Simulation summary

δ2-molybdenum mononitride by DFT (PBE) → unit cell volume (4 atoms) 40.32 Å³
Cd2GeSiO6 (R3) by DFT (PBEsol) → unit-cell volume (hexagonal axes, 30 atoms) 327.3 Å³, volume per atom 10.91 Å³
PbBi2O4Br2 (Ccce) by r2SCAN+rVV10 → cell volume V 657.0 Å³, number of atoms in the cell 36
high-pressure monoclinic niobium trisulfide by r2SCAN+rVV10 → volume of the conventional unit cell (24 atoms) 444.7 Å³, volume per atom 18.53 Å³
Cu2I4BrCl (Pm) by DFT (PBEsol) → cell volume V 241.8 Å³, number of atoms in the cell 8
Be8Se9 (C2) by r2SCAN+rVV10 → unit cell volume (Z = 2) 602.1 Å³
MnHfO3 (R-3) by B3PW91 → cell volume (hexagonal axes) 365.4 Å³, number of atoms in the cell 30, volume per atom 12.18 Å³
akimotoite (magnesium metasilicate) by MACE-MPA-0 (machine-learned potential) → unit-cell volume (hexagonal axes, Z = 6) 271.3 Å³
MgMnCo2 (P4/mmm) by TM → unit-cell volume 48.60 Å³, number of formula units Z 1, volume per atom 12.15 Å³
PtPdSn (C2/m) by optPBE-vdW → volume of the unit cell 214.6 Å³, number of atoms in the cell 12
Ba4CuAuBi2 (P4/mmm) by DFT (PBEsol) → volume of the unit cell 277.5 Å³, number of atoms in the cell 8
HfAu2Zn (Fm-3m) by SCAN → unit-cell volume 274.3 Å³, number of atoms in the cell 16, volume per atom 17.15 Å³